First-principles data

Task: estimate the r2SCAN+rVV10 result for Ti3VTe6 [R-3].
Answer: ΔEf -0.82 eV/atom

Task: estimate the r2SCAN+rVV10 result for rhombohedral Cs3Bi3PaSe8 [R-3m].
Answer: ΔEf -1.07 eV/atom

Q: What does r²SCAN give for rhombohedral K2SrBe2F8 [R-3m]?
A: The ΔEf is -3.60 eV/atom.

Task: estimate the r²SCAN result for monoclinic Yb2ZnOsO6 [C2/m].
Answer: ΔEf -2.32 eV/atom